At the PBE level, Mo6AgS8 [R-3] shows a unit-cell volume (hexagonal axes, 45 atoms) of 831.3 Å³. At the LDA level, ZnHgCd2SeTe3 [Pmm2] shows a conventional cell volume of 238.4 Å³ and a number of atoms in the cell of 8.